| compound | symmetry | system | functional | remark | surface energy [J/m2] |
|---|---|---|---|---|---|
| Ca3Au4 | R-3 | (11-20) facet | r2SCAN+rVV10 | - | 1.0 |
| Ag2HgSnTeS3 | P1 | (010) facet | r2SCAN | - | 0.3 |
| Sc2CSb | P63/mmc | (10-12) facet | r2SCAN | - | 1.2 |
| ordered Sr0.5Ca0.5P | P-62m | (11-20) facet | r2SCAN | - | 0.8 |
| Y4Ir3 | I4/mmm | (001) surface | r2SCAN | - | 0.8 |
| Cd3In2S6 | Cm | (13-3) facet | r2SCAN+rVV10 | - | 0.6 |
| Tc3FeAl4 | Pmma | (101) surface | r2SCAN | - | 2.3 |
| MgGaSbSe | Pmm2 | (011) facet | r2SCAN+rVV10 | - | 0.8 |
| Cu2GeSe2Te | Imm2 | (100) facet, 6.1 Å film | r2SCAN | - | 0.4 |
| Zr4W3Re5 | R-3m | (10-11) facet | r2SCAN | - | 3.1 |
| Ta24Os5Au3 | Im-3 | (110) facet | r2SCAN | - | 3.1 |
| Sr2Ga | Pnma | (201) surface | r2SCAN+rVV10 | - | 0.7 |
| monoclinic Ga2Se3 | - | (021) facet | r2SCAN+rVV10 | - | 0.6 |
| BiAsO3 | P212121 | (011) facet | r2SCAN | - | 0.3 |
| YTiGe | I4/mmm | (001) facet | r2SCAN+rVV10 | - | 1.0 |
| AgMnPO4 | P-1 | (010) facet, Ag termination above O (out of AgO), Ag (out of AgO) and PO | r2SCAN+U | - | 0.8 |
| BaSrAuP | F-43m | (110) facet | r2SCAN+rVV10 | - | 0.7 |
| TlCu3In6SiTe13 | P1 | (110) surface | r2SCAN | may be polar | 0.3 |
| Ti3GeO8 | C222 | (011) surface | r2SCAN | - | 1.0 |
| Gd3Pd4 | R-3 | (3-2-12) facet | r2SCAN | - | 1.2 |
| RuNi4Al5 | P4/mmm | (110) facet, 6.2 Å film | HSE06 | doubtful: it includes the strain energy of another functional's geometry | 1.9 |
| Sc3ZrN3 | Cm | (201) facet | r2SCAN | - | 1.8 |
| wolframite-type ScTaO4 | P2/c | (010) facet | r2SCAN | - | 1.1 |
| ordered Ga0.25Al0.75As | P-43m | (310) facet | r2SCAN | - | 1.1 |
| ScGaO3 | C2/c | (110) surface, ending in O over Sc | r2SCAN | - | 1.3 |
| AuSb | Fm-3m | (210) facet | r2SCAN | - | 0.5 |
| Ge6TeSe5 | Cm | (010) facet, 5.9 Å film | SevenNet-0 (machine-learned potential) | - | 0.3 |
| Mn2In2Ge | P-3m1 | (0001) facet | r2SCAN | - | 0.8 |
| Hf2Zr3N4 | P-3m1 | (10-13) surface | r2SCAN | - | 1.6 |
| RbFeP2O7 | P21/c | (010) surface, ending in half a plane of O over O, O, O, FePO, P, Rb, O, O, O, O, Rb, P, FePO, O, O, O and 2 O | r2SCAN+U | - | 0.7 |
| Cs2SiTe3 | C2/m | (20-1) facet | r2SCAN+rVV10 | - | 0.2 |
| Ba2TiSe4 | P21/m | (010) facet, Se termination above Ba2TiSe2 | r2SCAN+rVV10 | - | 0.4 |